Simulation summary

Within DFT (PBEsol), Ta2NbAl5 (I4/mmm, #139) is found to have a unit cell volume of 257.0 Å³ and a number of atoms in the cell of 16.
Ir7Ni (Fm-3m) was studied in SevenNet-0 (machine-learned potential), where its volume of the unit cell (Z = 4) equals 456.9 Å³.
Cs2MgBr3Cl (Immm, #71) was studied in HSE06 hybrid DFT, where its unit cell volume (Z = 2) equals 502.2 Å³.
HfVW2 (F-43m) was studied in SOGGA, where its conventional cell volume (Z = 4) equals 255.2 Å³.
Within MACE-MPA-0 (machine-learned potential), Nb4P5 (I4/m, #87) is found to have a unit cell volume of 301.1 Å³ and a number of atoms in the cell of 18.
Within r2SCAN meta-GGA, Sc4IrBi2 (I4/mcm) is found to have a conventional cell volume of 685.7 Å³ and a number of atoms in the cell of 28.
Within DFT (PBE), Ba3Sc2S6 (I4/mmm, #139) is found to have a volume of the conventional unit cell (22 atoms) of 625.4 Å³ and a volume per atom of 28.43 Å³.
Within r2SCAN+rVV10, CuMg3AlTe5 (P1, #1) is found to have a volume of the conventional unit cell of 307.4 Å³ and a number of formula units Z of 1.
Within r2SCAN meta-GGA, W2CrB6 (P6/mmm, #191) is found to have a unit-cell volume of 76.32 Å³ and a number of formula units Z of 1.
Within r2SCAN meta-GGA, CdSnSb2 (I-42d, #122) is found to have a volume of the conventional unit cell (16 atoms) of 559.5 Å³.
Within HSE06 hybrid DFT, Rb2AuCuSe2 (C2/m, #12) is found to have a unit cell volume (12 atoms) of 426.6 Å³ and a volume per atom of 35.55 Å³.
Within r2SCAN+rVV10, Na2Ge2Si2O7 (P-3, #147) is found to have a unit-cell volume of 167.8 Å³, a number of formula units Z of 1 and a volume per atom of 12.91 Å³.
Within SevenNet-0 (machine-learned potential), BaSrLaTaO6 (Cm, #8) is found to have a volume of the conventional unit cell of 321.0 Å³ and a number of atoms in the cell of 20.
MgHg2Cd8ReS12 (P1) was studied in r2SCAN+rVV10, where its conventional cell volume equals 590.2 Å³, its number of formula units Z equals 1 and its volume per atom equals 24.59 Å³.
Sc2HfInC (P4/mmm, #123) was studied in DFT (PBEsol), where its cell volume V (Z = 1) equals 90.01 Å³ and its volume per atom equals 18.00 Å³.
Within r2SCAN meta-GGA, CaFeTa2N4 (Cmcm, #63) is found to have a unit cell volume of 356.8 Å³ and a number of formula units Z of 4.
GaAlNP (Pmc21, #26) was studied in r2SCAN meta-GGA, where its conventional cell volume equals 120.8 Å³, its number of formula units Z equals 2 and its volume per atom equals 15.10 Å³.
PtCu6 (R-3) was studied in GFN1-xTB (tight binding), where its volume of the unit cell (hexagonal axes) equals 300.2 Å³ and its number of atoms in the cell equals 21.
SrPd2SiAs (I4mm) was studied in SG4, where its volume of the unit cell equals 185.1 Å³ and its number of atoms in the cell equals 10.
Cr3TiO6 (P1, #1) was studied in r2SCAN+U, where its unit-cell volume (10 atoms) equals 99.90 Å³.
Within PBE0-1/3+SOC, Cu2SnSTeSe (P21, #4) is found to have a unit cell volume (12 atoms) of 288.4 Å³.
cubic CaZrO3 (Pm-3m) was studied in HSE06 hybrid DFT, where its unit cell volume equals 69.18 Å³ and its number of formula units Z equals 1.
Within DFT (PBEsol), Mg5Ga4Al4 (I4/m, #87) is found to have a unit cell volume of 487.0 Å³, a number of formula units Z of 2 and a volume per atom of 18.73 Å³.
Within DFT (PBE), CoAg (P-6m2, #187) is found to have a volume of the unit cell of 29.23 Å³ and a number of formula units Z of 1.